Ca3Al3NbSi2O14 (space group P321, trigonal)
functional: r²SCAN+U ΔSCF, scaled to measurement
estimated lowest 4f→5d absorption energy of Ce³⁺: 3.66 eV